Simulation summary

Compound & Symmetry & Case & Method & Remark & Computed band gap [eV] & experiment \\
\hline
Sr$_{4}$As$_{2}$O & I4/mmm & - & HSE06 & - & 1.83 & - \\
In$_{2}$Ge$_{3}$S$_{3}$Te$_{3}$ & R3m & - & HSEsol & - & 0.00 & - \\
Cd5 S1 Se1 Te3 & R3m, No. 160 & - & GW (G₀W₀@r²SCAN) & - & 1.03 & - \\
AlCu$_{3}$Sr$_{4}$ & Pmm2 & - & r2SCAN & - & 0.00 & - \\
CdSnPbSe$_{3}$ & I4mm & - & BEEF-vdW & - & 0.00 & - \\
BiSb$_{3}$S$_{6}$ & Pm & - & LDA & doubtful: the gap is so narrow that the bands may be crossed or inverted & 0.07 & - \\
Sn$_{3}$Ta$_{3}$Ti$_{9}$C$_{8}$As$_{3}$ & Pm & - & r2SCAN & - & 0.00 & - \\
post-perovskite magnesium metasilicate & - & +2% uniaxial deformation along [010], cell otherwise fixed & r2SCAN & - & 5.74 & unstrained MgSiO3 (enstatite, Pbca): band gap = 8.8 eV (300 K, normal-incidence specular reflectance) \\
InMnBr$_{3}$ & Pnma & - & r²SCAN+U+rVV10 & - & 2.06 & - \\
stibnite antimony trisulfide & Pnma & +3% isotropic strain within the (001) plane & HSE06+D3(BJ) & - & 1.69 & unstrained Sb2S3 (antimonite, Pnma): band gap = 1.7 eV \\
InRb$_{2}$CsI$_{4}$ & P2/m & - & HSE06 & - & 3.71 & - \\
orthorhombic calcium chloride & Pnnm & - & HSE06 & - & 6.96 & band gap = 10.5 eV (single crystal, XPS and quantum yield) \\
GaUBr5 & C2/c & - & HSE06 & - & 2.60 & - \\
Y$_{2}$AsP & R-3m & - & HSE06 & - & 0.00 & - \\
Bi$_{2}$MgTe$_{4}$ & R-3m & - & PBEsol & - & 0.67 & - \\
14H-silicon carbide & P3m1 & - & DD-RSH-CAM & - & 2.93 & SiC (4H, P63mc): band gap = 3.2 eV (298 K) \\
HfSeH$_{2}$ & R-3m & -1% isotropic strain within the (0001) plane & r²SCAN+rVV10 & - & 0.87 & - \\
Ti$_{3}$Sr$_{2}$BaO$_{9}$ & P-3m1 & uniaxial strain ε = +2.4% along [11-20] & HSE06 & - & 3.15 & - \\
In$_{3}$ZnSc$_{5}$ & P6$_{3}$/mcm & - & r2SCAN & - & 0.00 & - \\
NbTaLi$_{2}$O$_{4}$ & P-3m1 & (2,2) superlattice & HSE06 & - & 2.31 & - \\
Sc6Tl2O & Fm-3m & - & r2SCAN & - & 0.00 & - \\
Li2SO4·H2O & P21 & - & HSE06 & - & 7.70 & - \\
Mn2Pd3Cu & P4/mmm & - & HSEsol & doubtful: it relaxed to a cell whose proportions differ from the given one's by over 8% & 0.00 & - \\
Sb$_{2}$Te$_{2}$S & R-3m & - & HSE06+D3 & - & 0.14 & - \\